Pd3CuGa (Cmcm) / r²SCAN / C11 250 GPa / C12 163 GPa / C13 107 GPa / C22 196 GPa / C23 164 GPa / C33 250 GPa
SnCuHf (P6₃mc) / r²SCAN / C11 213 GPa / C12 90.5 GPa / C13 71.0 GPa / C33 160 GPa / C44 77.5 GPa
ordered AuGaSe₁.₅S₀.₅ (C2) / r²SCAN / C46 10.8 GPa
GaIn₂Sr₂ (C2/m) / r²SCAN / C46 1.8 GPa
Rh₃Nb₂Ca (P4/mmm) / r²SCAN / C11 96.5 GPa / C12 89.5 GPa / C13 99.7 GPa / C33 205 GPa / C44 37.0 GPa / C66 41.5 GPa
beta′-As₂Te₃ (P2₁/m) / r2SCAN+rVV10 / C46 -8.4 GPa
Ag₄MgP₂ (R3̄m) / r²SCAN (remark: elastically unstable) / C11 99.0 GPa / C12 127 GPa / C13 59.4 GPa / C33 86.8 GPa / C44 8.4 GPa / C14 -7.5 GPa
Pd₃MnBi₂O₈ (P1̄) / r2SCAN+U / C11 151 GPa / C12 73.5 GPa / C13 64.7 GPa / C22 231 GPa / C23 87.2 GPa / C33 213 GPa
V5Ru6Si (P2/m) / r²SCAN / C11 411 GPa / C12 181 GPa / C13 201 GPa / C22 450 GPa / C23 176 GPa / C33 427 GPa
CsNaFe2I8 (P-3) / r2SCAN+U+rVV10 / C15 0.3 GPa
TaScGe (P4/nmm) / r²SCAN / C11 168 GPa / C12 149 GPa / C13 67.9 GPa / C33 239 GPa / C44 66.8 GPa / C66 130 GPa
InZr₄N (P2/m) / r²SCAN / C11 208 GPa / C12 74.3 GPa / C13 72.1 GPa / C22 215 GPa / C23 77.9 GPa / C33 222 GPa
Al₃Ru₄Ge (Pmmm) / r²SCAN / C44 109 GPa / C55 128 GPa / C66 123 GPa
Nb₁₁Ti (Cmmm) / r²SCAN / C44 10.7 GPa / C55 11.7 GPa / C66 53.8 GPa
Pd₅Ba₂Ge₄ (Cmce) / r²SCAN / C11 110 GPa / C12 53.0 GPa / C13 60.7 GPa / C22 162 GPa / C23 73.8 GPa / C33 121 GPa
ordered CuIn₀.₅Ga₀.₅S₂ (I4̄) / r²SCAN / C16 -0.7 GPa
Fe2CoRhN (P4/mmm) / r²SCAN / C11 352 GPa / C12 134 GPa / C13 141 GPa / C33 444 GPa / C44 88.9 GPa / C66 78.6 GPa
ordered MgTe₀.₈Se₀.₂ (P3m1) / r2SCAN+rVV10 and r2SCAN / C11 59.2 GPa / C12 33.1 GPa / C13 28.1 GPa / C33 64.5 GPa / C44 11.5 GPa / C14 -0.3 GPa
ScCuBaTe₃ (Cmcm) / r2SCAN+rVV10 / C44 15.8 GPa / C55 26.5 GPa / C66 36.8 GPa
Al₃Cr₄Y₂C₃ (C2/c) / r²SCAN / C44 102 GPa / C55 99.0 GPa / C66 116 GPa / C15 -0.3 GPa / C25 0.2 GPa / C35 -0.6 GPa
PtCuGa (C2/m) / r²SCAN / C46 1.9 GPa
Cu3(P2O7)2 (P21/c) / r²SCAN / C11 79.2 GPa / C12 20.3 GPa / C13 23.0 GPa / C22 48.4 GPa / C23 14.6 GPa / C33 132 GPa
Al₆CrTi (P4/mmm) / r²SCAN / C11 196 GPa / C12 81.1 GPa / C13 50.4 GPa / C33 232 GPa / C44 103 GPa / C66 128 GPa
Sc2VFe3 (P63/mmc) / r²SCAN / C11 202 GPa / C12 61.1 GPa / C13 51.1 GPa / C33 161 GPa / C44 41.2 GPa
Cu₅Pd₆Mn (Cmmm) / r²SCAN / C44 103 GPa / C55 102 GPa / C66 17.2 GPa
BaSe₂ (C2/c) / r2SCAN+rVV10 / C11 71.5 GPa / C12 23.5 GPa / C13 24.7 GPa / C22 45.1 GPa / C23 29.3 GPa / C33 52.9 GPa
Ba3CaMo2O9 (C2) / r2SCAN+U and HSE06 / C11 217 GPa / C12 68.2 GPa / C13 70.3 GPa / C22 216 GPa / C23 75.6 GPa / C33 202 GPa
AlRh₄Ti₂Y (R3̄m) / r²SCAN / C11 229 GPa / C12 148 GPa / C13 104 GPa / C33 125 GPa / C44 32.2 GPa / C14 -28.1 GPa
BaSi2 (P4332) / r²SCAN / C11 94.2 GPa / C12 38.4 GPa / C44 47.6 GPa
Pt₂RhFe₂ (C2/m) / r²SCAN / C11 312 GPa / C12 212 GPa / C13 141 GPa / C22 292 GPa / C23 172 GPa / C33 349 GPa
InSc₆Si₂ (Immm) / r²SCAN / C44 45.1 GPa / C55 59.2 GPa / C66 68.2 GPa
Mn2O(PO4) (C2/c) / r2SCAN+U / C46 -7.7 GPa